Within HSE06, MnPd4Cu3Ni (Fmm2, no. 42) (remark: doubtful: it includes the strain energy of another functional's geometry) is found to have an energy of mixing from MnPd4Cu4 and MnPd4Ni4 in the I4/mmm structure of 0.794 meV/atom.